Computed values

K₂LaPaTe₄ (P2/m, #10) was studied in r²SCAN+rVV10, where its zz component of the La electric-field-gradient tensor in its principal axis system equals 1.46 ×10²¹ V/m², its EFG asymmetry parameter η at the La site equals 0.76, its magnitude of the La quadrupole coupling constant equals 7.29 MHz and its highest La NQR frequency equals 1.47 MHz.
Within r²SCAN, Sc₅As₂S (Pnma, #62) is found to have a plasma frequency of 1.80 eV, an rms band velocity at the Fermi level of 1.95 ×10⁵ m/s, a ρ·λ of 31.3 ×10⁻¹⁶ Ω m², a smallest principal plasma frequency of 1.45 eV, a maximum plasma frequency of 2.27 eV and a ρ0λ along the best axis of 20.9 ×10⁻¹⁶ Ω m².
Within r²SCAN+rVV10 shifted to the HSE06 gap, YAuSnTe₃ (P2₁/m, #11) is found to have a calculated onset energy in excess of the band gap Eg of 0.25 eV, a lowest photon energy with direct absorption coefficient α_dir ≥ 10 μm⁻¹ of 1.80 eV, a direct absorption coefficient at 589 nm of 20 per μm and a photovoltaic efficiency limit of a 0.5 μm film from direct optical transitions of 23.5 %.
HoIn₃ (Pm3̄m, #221) was studied in r²SCAN, where its mean force-constant self-term for Ho equals 97 N/m and its mean force-constant self-term for In equals 66 N/m.